orthorhombic Sc$_6$Co$_2$Ru$_3$ [Immm]; GGA-PBEsol; cell volume V: 366.8 Å³; number of atoms in the cell: 22
trigonal Ni$_2$AlSi$_2$ [P$\bar{3}$m1]; HSE; unit cell volume (5 atoms): 62.42 Å³; volume per atom: 12.48 Å³